Simulation summary

Formula  Space group  measured  Theory  Result
SrLaTaO₅  C2  -  r2SCAN+rVV10  density 7.45 g/cm³; energy above competing phases 23 meV/atom; cohesive energy 7.09 eV/atom
Y₂CoRuGa  Imm2  -  DFT (PBEsol)  density 7.30 g/cm³; states at Fermi level 0.61 per eV per atom
CaZn(SeCN)₄  P1̄  -  r2SCAN meta-GGA  density 2.91 g/cm³; energy above competing phases 384 meV/atom; cohesive energy 4.59 eV/atom
ZrBi₂  I4/mcm  -  r2SCAN meta-GGA  density 10.56 g/cm³; energy above competing phases 11 meV/atom; cohesive energy 3.76 eV/atom; states at Fermi level 0.22 per eV per atom
KBrO₃  R3m  density 3270 kg/m³ (291 K)  r2SCAN meta-GGA  density 3.28 g/cm³; energy above competing phases 145 meV/atom; cohesive energy 2.81 eV/atom
YbPt₃  Pm3̄m  -  DFT (PBE)  density 18.21 g/cm³; energy above competing phases 63 meV/atom; cohesive energy 5.32 eV/atom; states at Fermi level 2.80 per eV per atom
InPd2Sb  P-6m2  -  DFT (PBEsol)  density 9.429 g/cm³; mean distance to the nearest neighbour 2.719 Å; lattice constant a 4.067 Å; lattice constant c 5.524 Å; mean distance from the Pd site to its 8 nearest neighbours 2.734 Å
BeAlB  F4̄3m  -  DFT (PBEsol)  density 2.58 g/cm³; states at Fermi level 0.04 per eV per atom
FePO4  P6422  FePO4 (phase not stated): density 3.04 g/cm³  r2SCAN+U  density 2.60 g/cm³; energy above competing phases 39 meV/atom
SrF₂  P6̄2m  SrF2 (Fm-3m): density 4.21 g/cm³, cohesive energy 5.28 eV per atom (heats of formation)  r2SCAN+rVV10  density 4.85 g/cm³; cohesive energy 5.50 eV/atom
ilmenite-type TlSbO3  R-3  -  r2SCAN+rVV10  density 7.21 g/cm³; energy above competing phases -82 meV/atom; cohesive energy 4.17 eV/atom
La2NI  P63/mmc  -  r2SCAN+rVV10  density 6.93 g/cm³; cohesive energy 5.21 eV/atom; states at Fermi level 0.255 per eV per atom
AgCuZr₂S₄  C2/m  -  r2SCAN meta-GGA  density 5.51 g/cm³; energy above competing phases 200 meV/atom; cohesive energy 4.90 eV/atom; states at Fermi level 0.40 per eV per atom
NaAg₃O₂  Ibam  -  r2SCAN meta-GGA  density 6.61 g/cm³; energy above competing phases -25 meV/atom; cohesive energy 3.13 eV/atom
Mn2FeSbO6  R3  Mn2FeSbO6 (ilmenite type, R-3): density 5.63 g/cm³  DFT (PBE)  density 5.58 g/cm³; energy above competing phases 115 meV/atom; cohesive energy 4.77 eV/atom
Ta₂AsP  Cm  -  DFT (PBE)  density 11.59 g/cm³; mean distance to the nearest neighbour 2.555 Å; lattice constant a 12.06 Å; lattice constant b 3.392 Å; lattice constant c 6.827 Å; β of the conventional cell 106.3 °